Simulation summary

Task: estimate the r²SCAN+U result for Bi5FeTi3O15 in Cm.
Answer: volume per atom 13.2 Å³ per atom

Task: estimate the r2SCAN result for cobalt monosilicide in Pnma.
Answer: energy above the ground-state hull 53 meV per atom, E_coh 5.12 eV/atom and ρ 6.29 g/cm3
Experiment gives CoSi (cubic, P213) a density of 6.65 g/cm³.